First-principles data

Within r2SCAN meta-GGA, Nb4Mo3Ru2 (P-3m1) is found to have a mean atomic volume of 16.2 Å³ per atom.
Within DFT (PBEsol), tetragonal La4 Sc1 (I4/m) is found to have a mean atomic volume of 31.6 Å³ per atom.
Al3Sb2As (Cmcm) was studied in rSCAN, where its mean atomic volume equals 21.6 Å³ per atom.
monoclinic Au4 Ba3 Ga2 (C2/m) was studied in r2SCAN meta-GGA, where its mean atomic volume equals 28.3 Å³ per atom.
Within r²SCAN+SOC, hexagonal Ag1 Sr1 Zn1 (P-62m) is found to have a mean atomic volume of 24.7 Å³ per atom.
Within r²SCAN+rVV10, monoclinic Al8 In1 Sb9 Te6 Zn6 (C2) is found to have a mean atomic volume of 29.1 Å³ per atom.
Within r²SCAN+rVV10, PbZn4S2Se3 (R3m) is found to have a mean atomic volume of 23.7 Å³ per atom.
tetragonal B1 Hf5 N4 (I4/m) (at 6 GPa) was studied in PET-MAD-S 1.6 (machine-learned potential), where its mean atomic volume equals 11.8 Å³ per atom.
Within r2SCAN meta-GGA, monoclinic Cu1 Sc2 Si1 (P2_1/m) is found to have a mean atomic volume of 18.1 Å³ per atom.
Within r²SCAN0, RbLiWO4 (I-4) (-1.2% uniaxial strain along [001]) is found to have a mean atomic volume of 18.3 Å³ per atom.
Within GFN1-xTB (tight binding), trigonal C5 Si4 Ti1 (P3m1) is found to have a mean atomic volume of 11.3 Å³ per atom.
Within r2SCAN meta-GGA, TiV2Mo (F-43m) is found to have a mean atomic volume of 14.6 Å³ per atom.